Computed values

With r²SCAN with HSE06 band edges, we obtain for the point defect Pr_La in Cu2La2O2STe (P4mm) (Wyckoff site 1b, x = 0.5, y = 0.5, z = 0.27, growth conditions minimizing the defect formation energy) a defect formation energy ΔH_D,q (q = 0, E_F = E_V) of 0.07 eV. With r²SCAN+rVV10 with HSE06 band edges, we obtain for the point defect V_S in N2PtS2 (C2/m) (chemical potential limit: equilibrium with host decomposition phases) a defect formation energy ΔH_D,q (q = +2, E_F = E_V) of 1.24 eV, a defect formation energy ΔH_D,q (q = +1, E_F = E_V) of 1.16 eV, a defect formation energy ΔH_D,q (q = 0, E_F = E_V) of 1.82 eV, a defect formation energy ΔH_D,q (q = -1, E_F = E_V) of 3.85 eV and a defect formation energy ΔH_D,q (q = -2, E_F = E_V) of 6.41 eV. With r²SCAN+rVV10 with HSE06 band edges, we obtain for the point defect F_Te in AgCuSnTe4Zn (I-4) (growth conditions giving the lowest defect formation energy) (remark: further charges may be stable) a defect formation energy ΔH_D,q (q = +1, E_F = E_V) of 1.65 eV and a defect formation energy ΔH_D,q (q = -1, E_F = E_V) of 1.93 eV. Calculations on the point defect Be_Cu in BeCu2S4Sn (I-42m) (growth conditions giving the lowest defect formation energy) with r²SCAN with HSE06 band edges yield a defect formation energy ΔH_D,q (q = +1, E_F = E_V) of 0.01 eV and a defect formation energy ΔH_D,q (q = 0, E_F = E_V) of 1.14 eV. With r²SCAN with HSE06 band edges, we obtain for the point defect N_O in Ba2O6SeSr (Fm-3m) (growth conditions giving the lowest defect formation energy) a defect formation energy ΔH_D,q (q = +1, E_F = E_V) of 3.12 eV, a defect formation energy ΔH_D,q (q = 0, E_F = E_V) of 4.46 eV and a defect formation energy ΔH_D,q (q = -1, E_F = E_V) of 6.75 eV. With r²SCAN with HSE06 band edges, we obtain for the point defect Mg_Ca in orthorhombic dicalcium germanide (4c site (0.15, 0.25, 0.58), most favorable growth conditions for this defect) a defect formation energy ΔH_D,q (q = 0, E_F = E_V) of 0.19 eV and a defect formation energy ΔH_D,q (q = -1, E_F = E_V) of 1.17 eV. Calculations on the point defect F_O in perovskite strontium tin oxide (Pnma) (4c site (0.49, 0.25, 0.57), most favorable growth conditions for this defect) with r²SCAN with HSE06 band edges (remark: further charges may be stable) yield a defect formation energy ΔH_D,q (q = +1, E_F = E_V) of -2.13 eV and a defect formation energy ΔH_D,q (q = 0, E_F = E_V) of 1.38 eV. With r²SCAN with HSE06 band edges, we obtain for the point defect Pr_Li in lithium scandium oxide (I41/amd) (growth conditions giving the lowest defect formation energy) a defect formation energy ΔH_D,q (q = -4, E_F = E_V) of 25.11 eV. With r²SCAN with HSE06 band edges, we obtain for the point defect O_N in GeMg2N4Si (Pmn21) (Wyckoff position 2a at (0, 0.64, 0.65), chemical potentials most favourable to the defect) a defect formation energy ΔH_D,q (q = -1, E_F = E_V) of 5.88 eV. Calculations on Ba vacancy in Ba3ThSe5S2 (Imm2) (site 2a at 0 0 0, in the growth that favours it most) with r²SCAN+rVV10 with HSE06 band edges yield a defect formation energy ΔH_D,q (q = -2, E_F = E_V) of 3.42 eV. With r²SCAN with HSE06 band edges, we obtain for the point defect N_S in KNbS2 (P63/mmc) (growth conditions giving the lowest defect formation energy) a defect formation energy ΔH_D,q (q = 0, E_F = E_V) of 2.68 eV and a defect formation energy ΔH_D,q (q = -1, E_F = E_V) of 2.77 eV. With r²SCAN with HSE06 band edges, we obtain for the point defect P_Si in beta-trisilicon tetranitride (P63/m) (growth conditions giving the lowest defect formation energy) a defect formation energy ΔH_D,q (q = +1, E_F = E_V) of -1.55 eV, a defect formation energy ΔH_D,q (q = 0, E_F = E_V) of 3.19 eV, a defect formation energy ΔH_D,q (q = -1, E_F = E_V) of 6.54 eV, a defect formation energy ΔH_D,q (q = -2, E_F = E_V) of 11.78 eV and a defect formation energy ΔH_D,q (q = -3, E_F = E_V) of 16.61 eV. With r²SCAN with HSE06 band edges, we obtain for Al on Ga's site in Ga7AlAs8 (F-43m) (site 24g at 0.0 0.25 0.25, in the growth that favours it most) a defect formation energy ΔH_D,q (q = 0, E_F = E_V) of 0.02 eV. With r²SCAN+rVV10 with HSE06 band edges, we obtain for the point defect Te_i in Ca3SrTe4 (Cmmm) (growth conditions giving the lowest defect formation energy) a defect formation energy ΔH_D,q (q = +2, E_F = E_V) of 1.93 eV, a defect formation energy ΔH_D,q (q = +1, E_F = E_V) of 1.86 eV, a defect formation energy ΔH_D,q (q = 0, E_F = E_V) of 2.09 eV, a defect formation energy ΔH_D,q (q = -1, E_F = E_V) of 4.57 eV and a defect formation energy ΔH_D,q (q = -2, E_F = E_V) of 7.04 eV. With r²SCAN with HSE06 band edges, we obtain for the point defect As_Ge in cubic dimagnesium germanide (growth conditions giving the lowest defect formation energy) a defect formation energy ΔH_D,q (q = +1, E_F = E_V) of -0.27 eV and a defect formation energy ΔH_D,q (q = 0, E_F = E_V) of 0.23 eV. With r²SCAN+rVV10 with HSE06 band edges, we obtain for the point defect Ga_Ag in AgGaSe4Si (I-4) (growth conditions giving the lowest defect formation energy) (remark: further charges may be stable) a defect formation energy ΔH_D,q (q = +2, E_F = E_V) of -1.05 eV, a defect formation energy ΔH_D,q (q = +1, E_F = E_V) of 0.24 eV and a defect formation energy ΔH_D,q (q = 0, E_F = E_V) of 1.69 eV. With r²SCAN with HSE06 band edges, we obtain for the point defect Li_Mg in magnesium selenate (Pnma) (chemical potential limit: equilibrium with host decomposition phases) a defect formation energy ΔH_D,q (q = +1, E_F = E_V) of 1.55 eV, a defect formation energy ΔH_D,q (q = 0, E_F = E_V) of 1.60 eV and a defect formation energy ΔH_D,q (q = -1, E_F = E_V) of 3.36 eV. With r²SCAN+rVV10 with HSE06 band edges, we obtain for the point defect Na_W in 2H-tungsten(IV) selenide (growth conditions giving the lowest defect formation energy) a defect formation energy ΔH_D,q (q = 0, E_F = E_V) of 3.98 eV, a defect formation energy ΔH_D,q (q = -1, E_F = E_V) of 4.45 eV, a defect formation energy ΔH_D,q (q = -2, E_F = E_V) of 5.36 eV and a defect formation energy ΔH_D,q (q = -3, E_F = E_V) of 6.95 eV. Calculations on the point defect N_P in cobalt triphosphide (Im-3) (growth conditions giving the lowest defect formation energy) with r²SCAN with HSE06 band edges yield a defect formation energy ΔH_D,q (q = 0, E_F = E_V) of 2.71 eV. With r²SCAN with HSE06 band edges, we obtain for Ca vacancy in CaTiTeO6 (P312) (in the growth that favours it most) (remark: further charges may be stable) a defect formation energy ΔH_D,q (q = +2, E_F = E_V) of 2.40 eV, a defect formation energy ΔH_D,q (q = +1, E_F = E_V) of 4.23 eV and a defect formation energy ΔH_D,q (q = -2, E_F = E_V) of 8.18 eV. Calculations on the point defect Te_Sn in Ba5SnTe6 (C2/m) (growth conditions giving the lowest defect formation energy) with r²SCAN+rVV10 with HSE06 band edges (remark: further charges may be stable) yield a defect formation energy ΔH_D,q (q = +2, E_F = E_V) of -0.15 eV, a defect formation energy ΔH_D,q (q = +1, E_F = E_V) of 0.74 eV, a defect formation energy ΔH_D,q (q = 0, E_F = E_V) of 1.56 eV, a defect formation energy ΔH_D,q (q = -1, E_F = E_V) of 2.60 eV and a defect formation energy ΔH_D,q (q = -2, E_F = E_V) of 3.65 eV. With r²SCAN with HSE06 band edges, we obtain for the point defect v_Mg in brannerite-type magnesium metavanadate (C2/m) (growth conditions giving the lowest defect formation energy) a defect formation energy ΔH_D,q (q = +1, E_F = E_V) of 1.55 eV and a defect formation energy ΔH_D,q (q = -2, E_F = E_V) of 6.71 eV. Calculations on the point defect Si_Cu in Cu2HgSe4Si (Pmn21) (growth conditions giving the lowest defect formation energy) with r²SCAN with HSE06 band edges (remark: further charges may be stable) yield a defect formation energy ΔH_D,q (q = +3, E_F = E_V) of 0.72 eV, a defect formation energy ΔH_D,q (q = +2, E_F = E_V) of 1.35 eV and a defect formation energy ΔH_D,q (q = +1, E_F = E_V) of 1.26 eV. Calculations on the point defect V_F in rhodium(III) fluoride (R-3c) (growth conditions giving the lowest defect formation energy) with r²SCAN with HSE06 band edges yield a defect formation energy ΔH_D,q (q = +1, E_F = E_V) of 0.90 eV, a defect formation energy ΔH_D,q (q = 0, E_F = E_V) of 1.92 eV and a defect formation energy ΔH_D,q (q = -1, E_F = E_V) of 3.87 eV. With r²SCAN with HSE06 band edges, we obtain for the point defect V_Ga in AlCu2GaSe4 (I-42m) (growth conditions giving the lowest defect formation energy) a defect formation energy ΔH_D,q (q = -3, E_F = E_V) of 3.75 eV. With r²SCAN+rVV10 with HSE06 band edges, we obtain for the point defect Sb_Si in chalcopyrite Sb2SiZn (growth conditions giving the lowest defect formation energy) (remark: further charges may be stable) a defect formation energy ΔH_D,q (q = +1, E_F = E_V) of 0.21 eV and a defect formation energy ΔH_D,q (q = 0, E_F = E_V) of 0.97 eV. With r²SCAN with HSE06 band edges, we obtain for the point defect V_B in B13C2Li (Imma) (4e site at (0, 0.25, 0.86), most favorable growth conditions for the defect) (remark: further charges may be stable) a defect formation energy ΔH_D,q (q = +1, E_F = E_V) of 1.53 eV, a defect formation energy ΔH_D,q (q = 0, E_F = E_V) of 2.18 eV and a defect formation energy ΔH_D,q (q = -1, E_F = E_V) of 3.21 eV. With r²SCAN with HSE06 band edges, we obtain for the point defect O_i in Ag6O8SeSi (I41/amd) (chemical potential limit: equilibrium with host decomposition phases) a defect formation energy ΔH_D,q (q = -2, E_F = E_V) of 4.07 eV. With r²SCAN with HSE06 band edges, we obtain for Y vacancy in Y2MoO3(SeO3)3 (P-1) (site 2i at 0.27 0.36 0.49, in the growth that favours it most) (remark: further charges may be stable) a defect formation energy ΔH_D,q (q = +1, E_F = E_V) of 3.49 eV, a defect formation energy ΔH_D,q (q = -1, E_F = E_V) of 5.40 eV, a defect formation energy ΔH_D,q (q = -2, E_F = E_V) of 7.12 eV and a defect formation energy ΔH_D,q (q = -3, E_F = E_V) of 9.04 eV. With r²SCAN+rVV10 with HSE06 band edges, we obtain for interstitial H in BaTe3 (P-421m) (in the growth that favours it most) (remark: further charges may be stable) a defect formation energy ΔH_D,q (q = +1, E_F = E_V) of 0.90 eV, a defect formation energy ΔH_D,q (q = 0, E_F = E_V) of 1.86 eV and a defect formation energy ΔH_D,q (q = -1, E_F = E_V) of 2.73 eV. With r²SCAN with HSE06 band edges, we obtain for Al on Si's site in gamma-Ca2SiO4 (Pnma) (in the growth that favours it most) (remark: further charges may be stable) a defect formation energy ΔH_D,q (q = +1, E_F = E_V) of 1.46 eV, a defect formation energy ΔH_D,q (q = 0, E_F = E_V) of 1.10 eV and a defect formation energy ΔH_D,q (q = -1, E_F = E_V) of 2.97 eV. With r²SCAN with HSE06 band edges, we obtain for the point defect Ho_Sr in strontium gallium tantalate (I4/m) (growth conditions giving the lowest defect formation energy) (remark: further charges may be stable) a defect formation energy ΔH_D,q (q = +1, E_F = E_V) of -2.31 eV, a defect formation energy ΔH_D,q (q = 0, E_F = E_V) of 2.37 eV and a defect formation energy ΔH_D,q (q = -1, E_F = E_V) of 8.54 eV.